DFT results

crystal & symmetry & method & result \\
\hline
Mn3Ga & Pmm2 & hybrid DFT (HSE06) & unit cell volume 66.62 Å³; number of formula units Z 1; volume per atom 16.65 Å³ \\
cubic double perovskite Cs$_2$AgInBr$_6$ & - & PET-MAD-S 1.6+D3(BJ) (machine-learned potential) & unit cell volume (Z = 4) 1321 Å³; volume per atom 33.03 Å³ \\